HSE06+D3 gives ZnNd2BaO5 [I4/mcm] a unit cell volume of 511.9 Å³ and a number of atoms in the cell of 36.

r2SCAN+rVV10 gives Na2Mg(H2P2O7)2·4H2O [P2_1/m] a unit cell volume (74 atoms) of 739.3 Å³.